Calculated properties

crystal, space group, system, method, remark, result, measured
hexagonal HgPa2F9, P6/mmm, -, DFT-r2SCAN, -, F 2p electron count per atom (filled states) 5.4; occupied F 2p band center relative to the valence band maximum -5.76 eV, -
Ca2AgF6, P-1, -, DFT-r2SCAN, -, Ag 4d electron count per atom (filled states) 9.3; occupied Ag 4d band center relative to the valence band maximum -2.11 eV; F 2p electron count per atom (filled states) 5.7; occupied F 2p band center relative to the valence band maximum -2.62 eV, -
tetragonal Hf2Ni2Ir, P4/mbm, -, DFT-r2SCAN, -, DOS at EF 0.86 per eV per atom, -
tetragonal SrRh2As2, I4/mmm, -, DFT-r2SCAN, -, average second-order on-site IFC of Sr atoms 51 N/m; average second-order on-site IFC of Rh atoms 172 N/m; average second-order on-site IFC of As atoms 142 N/m, -
monoclinic MgGeSbAsO8, Cm, -, DFT-r2SCAN, -, me* 0.36 mₑ, -
rhombohedral Mg2TlIn, R-3m, -, DFT-r2SCAN, -, dNN(Mg–In) 3.07 angstrom; dNN(Mg–Tl) 3.07 angstrom, -
rhombohedral BaCo3V2O8(OH)2, R-3m, -, DFT-HSE06, -, largest unsigned sphere-projected magnetic moment among cobalt sites 2.56 μB, -
triclinic C10H7Br2NO3S, P-1, -, r2SCAN+rVV10, -, electron effective mass for density of states calculations 6.4 mₑ; CB effective density of states at 300 K 4.1e+20 cm⁻³; energy offset of the second conduction band from the first 0.02 eV; mh 5.6 mₑ; hole density-of-states effective mass 7.1 mₑ; effective density of states at the valence band edge at 300 K 4.7e+20 cm⁻³, -
tetragonal In2B2AsSb3, P-4m2, -, DFT-HSE06, -, B0 71 GPa, -
Cd2ZnS3, Imm2, -, DFT-HSE06, -, ΔHf -0.83 eV atom⁻¹, -
monoclinic CuCdGaS3, Cm, "vacancy on the Cu sublattice (VCu), at the chemical potential limit most favorable to the defect", r2SCAN with HSE06 band edges, further charges may be stable, formation energy with the Fermi level at midgap 0.03 eV, -
orthorhombic Y2O2Te, Fddd, calculated at 600 K, DFT-r2SCAN, -, 50% quantile of the κL-weighted phonon frequency distribution 62 cm^-1; 90% quantile of the κL-weighted phonon frequency distribution 189 cm^-1, -
tetragonal ZnSnAs2, P-4m2, -, r2SCAN+D3(BJ), doubtful: the gap is so narrow that the bands may be crossed or inverted, computed Eg (direct) 0.113 eV, "ZnSnAs2 (chalcopyrite, I-42d): band gap = 0.73 eV (300 K)"
Ra3Si4P6, P21/m, -, DD-r2SCANH with spin-orbit coupling, -, computed VBM–CBM gap 1.40 eV, -
tetragonal Sr2Sc2Sb2S, I4/mmm, -, r2SCAN+rVV10, -, interband contribution to ε2 at 3 eV 8.9; interband contribution to ε2 at 5 eV 6.2, -
tetragonal Mn2Ni5Al, P4/mmm, -, DFT-r2SCAN, -, ΔHf -0.33 eV atom⁻¹, -